- Th6C [C2/m]: r2SCAN width of the photon-energy range with indefinite permittivity 0.00 eV, C* 1, color coordinate L* 89, a* (+ red, − green) -1, yellowness (b*) 0.00, lowest principal plasma energy 3.96 eV
- Y3Pd2Pt4In3 [I4/mmm]: r2SCAN width of the photon-energy range with indefinite permittivity 0.00 eV, C* 41, color coordinate L* 83, a* (+ red, − green) 1, yellowness (b*) 41, lowest principal plasma energy 5.04 eV
- Ca3Au5P4 [R-3m]: r2SCAN+rVV10 width of the photon-energy range with indefinite permittivity 0.12 eV, C* 5, color coordinate L* 71, a* (+ red, − green) -4, yellowness (b*) 4, lowest principal plasma energy 0.10 eV